Computed values

Q: What does MACE-MPA-0 (machine-learned potential) give for Cr₃NbN₄ [No. 123]?
A: The unit cell volume is 76.04 Å³, the number of formula units Z is 1 and the volume per atom is 9.505 Å³.

Task: estimate the r²SCAN result for YSF [No. 198].
Answer: unit-cell volume (12 atoms) 226.6 Å³ and volume per atom 18.88 Å³

Q: What does r²SCAN give for Al₇BN₈ [No. 8]?
A: The cell volume V is 313.9 Å³ and the number of formula units Z is 2.

Q: What does r²SCAN give for TiVGaC [P63mc]?
A: The unit cell volume (8 atoms) is 100.7 Å³ and the volume per atom is 12.59 Å³.

Q: What does r²SCAN give for TeO2 [I212121]?
A: The conventional cell volume (Z = 4) is 200.5 Å³ and the volume per atom is 16.71 Å³.

Q: What does TPSSh give for CsKLiAlH₆ [No. 216]?
A: The volume of the unit cell (Z = 4) is 528.7 Å³.

Task: estimate the SevenNet-0 (machine-learned potential) result for Na₂PbGe₂Te₄ [No. 12].
Answer: volume of the conventional unit cell 544.5 Å³ and number of formula units Z 2

Task: estimate the GGA-PBEsol result for GaAl₂P₂As [No. 8].
Answer: conventional cell volume 507.1 Å³ and number of atoms in the cell 24

Task: estimate the PET-OMAD-S (machine-learned potential) result for double perovskite Ba₂YTaO₆ [No. 225].
Answer: cell volume (Z = 4) 596.9 Å³ and volume per atom 14.92 Å³

Q: What does rev-vdW-DF2 give for TaRe₃Se₆Te₂ [No. 187]?
A: The unit-cell volume (12 atoms) is 267.0 Å³.

Task: estimate the GGA-PBEsol result for ordered CaCuCrTe₀.₅S₂.₅ [No. 6].
Answer: cell volume V (12 atoms) 221.9 Å³ and volume per atom 18.49 Å³

Task: estimate the r2SCAN+U result for SrCu₂O₃ [No. 65].
Answer: conventional cell volume (12 atoms) 158.6 Å³

Q: What does r2SCAN+U give for KLi2CrF6 [P4mm]?
A: The volume of the unit cell (10 atoms) is 126.5 Å³.

Q: What does B3LYP give for PtWO₄ [No. 65]?
A: The conventional cell volume (12 atoms) is 298.9 Å³.

Task: estimate the GGA-PBE result for Cs₃LaF₆ [No. 14].
Answer: unit cell volume (Z = 2) 531.4 Å³

Task: estimate the r²SCAN result for LiSrAuSnP [No. 129].
Answer: volume of the unit cell 222.6 Å³ and number of atoms in the cell 10

Task: estimate the GGA-PBEsol result for ordered Ta₀.₅Nb₀.₅VC [No. 156].
Answer: unit cell volume 73.26 Å³ and number of atoms in the cell 6

Task: estimate the GGA-PBE result for PtAu [P-6m2].
Answer: unit-cell volume 33.48 Å³, number of atoms in the cell 2 and volume per atom 16.74 Å³

Task: estimate the MS2 result for Mg₃SnSe₂Te₂ [No. 47].
Answer: volume of the unit cell (Z = 1) 198.9 Å³ and volume per atom 24.87 Å³

Q: What does MACE-MPA-0 (machine-learned potential) give for PbTiO3 [Amm2]?
A: The volume of the unit cell (Z = 2) is 131.1 Å³.

Q: What does PET-OMAD-S (machine-learned potential) give for Ba2Zn [I4/mmm]?
A: The conventional cell volume (Z = 2) is 241.4 Å³.

Task: estimate the r²SCAN result for Ca2NiSi2 [Cmcm].
Answer: cell volume V 425.0 Å³ and number of formula units Z 4

Q: What does GGA-PBE give for Cr2SO9 [Cmmm]?
A: The cell volume V is 284.7 Å³ and the number of atoms in the cell is 24.

Task: estimate the r2SCAN+rVV10 result for VW₂Te₂Se₄ [No. 156].
Answer: cell volume 205.6 Å³ and number of formula units Z 1

Task: estimate the r2SCAN+U result for NiMoO₄ [No. 63].
Answer: unit cell volume 304.3 Å³ and number of formula units Z 4

Q: What does GGA-PBEsol give for HfTaNbC3 [Imm2]?
A: The volume of the unit cell is 136.1 Å³ and the number of formula units Z is 2.

Task: estimate the r²SCAN result for La₃Pt₄Ge₄ [No. 115].
Answer: cell volume V (Z = 1) 235.4 Å³ and volume per atom 21.40 Å³

Q: What does r²SCAN give for KCuF4 [Cmc21]?
A: The unit cell volume is 333.6 Å³, the number of atoms in the cell is 24 and the volume per atom is 13.90 Å³.

Task: estimate the r²SCAN result for Hf₃Au [No. 223].
Answer: volume of the conventional unit cell 161.0 Å³ and number of atoms in the cell 8

Task: estimate the r²SCAN result for Cs2BaOs3O12 [R-3m].
Answer: volume of the unit cell (hexagonal axes) 847.8 Å³ and number of atoms in the cell 54

Task: estimate the r²SCAN result for YUAs₂ [No. 166].
Answer: unit cell volume (hexagonal axes) 300.7 Å³ and number of formula units Z 3

Task: estimate the r2SCAN+U result for K2Fe5O8 [P-3].
Answer: conventional cell volume 244.0 Å³, number of formula units Z 1 and volume per atom 16.27 Å³